First-principles data

crystal  space group  system  functional  remark  result
silver cadmium gallium sulfide AgCd2GaS4  Pmn2_1, #31  Cd-site In  r²SCAN with HSE06 band edges  further charges may be stable  transition level above valence band (+1/0) 2.19 eV; transition level below conduction band (+1/0) 0.03 eV
intermetallic Rh2RuAl4  R3m, #160  +1% (0001) biaxial strain  r²SCAN+rVV10  doubtful: the average over energy may be far from the value at the Fermi level itself, and can even change the other way  density of states within about 0.2 eV of the Fermi level 0.624 states/eV per atom
calcium ruthenium antimonide CaRuSb  P4/nmm, #129  121Sb nuclear gamma resonance (NGR) spectrum  r2SCAN  -  isomer shift against InSb (Sb) 2.24 mm/s; quadrupole coupling (Sb) 2.04 mm/s; field gradient Vzz (Sb) -4.66 ×10²¹ V/m²; field gradient's asymmetry (Sb) 0.00
NbAsS5  P-1, #2  -  r²SCAN+rVV10  -  density 3.41 g/cm³; energy above competing phases 61 meV/atom; cohesive energy 4.16 eV/atom
intermetallic Hf3Mn2Ag  P4/mmm, #123  pressurized to 10 GPa  HSE06  -  calculated band gap 0.00 eV
intermetallic Cr2MnGa  Imm2, #44  -  r2SCAN  -  density 6.76 g/cm³
Fe2(O2)F5  Imma, #74  -  r²SCAN+U  -  calculated gap slope with log volume 10.4 eV; calculated least direct gap slope with log volume 10.4 eV; log moment slope with log volume 0.08
intermetallic Ca12MgZn6  Im-3, #204  -  r2SCAN  -  electrons per atom (filled shells, Zn 3d) 10; band centre from the Fermi level (filled shells, Zn 3d) -7.38 eV
nickel zinc antimonide Ni5Zn2Sb  I4/mmm, #139  -  r2SCAN  -  nearest neighbours (Ni–Zn) 2.47 Å; nearest neighbours (Ni–Ni) 2.59 Å; nearest neighbours (Ni–Sb) 2.59 Å
Rb3Sb2Br9  P-3m1  -  r²SCAN+rVV10  -  electron mass (in the ab plane) 0.41 m_e; electron mass (along c) 0.40 m_e
ZnGaAlSeTe3  P1  -  HSE12  -  transverse speed of sound in a polycrystal 2.109 km/s; elastic Debye temperature 225.9 K
SnB2O3F2  P31m, #157  H interstitial defect, at the chemical potential limit most favorable to the defect  r²SCAN+rVV10 with HSE06 band edges  further charges may be stable  formation energy with Fermi level in mid gap 2.24 eV
LaNiRhSnAs  P4/nmm  -  r2SCAN  -  field gradient Vzz (As) -8.98 ×10²¹ V/m²; field gradient's asymmetry (As) 0.00; quadrupole coupling size (As) 67.5 MHz; highest NQR line (As) 33.8 MHz
Nb3AsTe3  P63/m  -  r2SCAN  -  plasma energy 1.6 eV; root mean square Fermi speed 0.28 ×10⁶ m/s; coupling weighted logarithmic mean phonon energy 15 meV; coupling weighted root mean square phonon energy 18 meV; lambda times mean square phonon energy 93 meV²; phonon energy below which half of lambda lies 14 meV
intermetallic Co2AlPb2  P-3m1, #164  -  HSE06  -  volume 18.5 Å³ per atom
amorphous Y34Hf33Si33 oxide  -  -  r2SCAN  a learned potential made the glass  static dielectric constant 12.513